{"formula": "NbRu2Fe", "sg": "I4/mmm", "xc": "LDA", "remark": "another spin order may be lower", "total magnetic moment [μB per formula unit]": 4.37}
{"formula": "KSmPdO3", "sg": "C2/m", "xc": "HSE06", "remark": "4f moments left out", "total magnetic moment [μB per formula unit]": 0.00}
{"formula": "M′-SmTaO4", "xc": "r2SCAN", "remark": "4f moments left out", "total magnetic moment [μB per formula unit]": 0.00}
{"formula": "KIn2NpI6", "sg": "R3", "xc": "r2SCAN+rVV10", "total magnetic moment [μB per formula unit]": 4.0}
{"formula": "AlSi2S", "sg": "P-3m1", "xc": "HSE06", "total magnetic moment [μB per formula unit]": 0.00}
{"formula": "BaPbCu4O6", "sg": "C2221", "xc": "r2SCAN", "total magnetic moment [μB per formula unit]": 0.00}
{"formula": "AgSi2AsP2", "sg": "Cc", "xc": "r2SCAN", "total magnetic moment [μB per formula unit]": 0.00}
{"formula": "La3AuN", "sg": "Pnma", "xc": "r2SCAN", "total magnetic moment [μB per formula unit]": 0.00}